DFT results

crystal; symmetry; method; density of states at the Fermi level [per eV per atom]
TiNiAl5; #123; r²SCAN; 0.42
Ba2Au7Ga12; #147; r²SCAN; 0.37
Ta4NbW5; #123; r²SCAN; 0.74
ScPdSn4; #140; r²SCAN; 0.39
RhIrGe2; #31; r²SCAN; 0.48
Zr2CoZn; #38; r²SCAN; 0.89
La3Ga2Si3; #63; r²SCAN; 0.45
Zr5Rh4Zn; #123; r²SCAN; 0.78